Simulation summary

According to HSE06, Ni2GeO4 [Pnma] has a phonon mean free path at 50% cumulative lattice thermal conductivity at 300 K (BTE, HSE06) of 49.7 nm and a relative contribution of four-phonon processes to the scattering of heat-carrying modes at 300 K, from the Boltzmann transport equation with HSE06 of 4.2 %.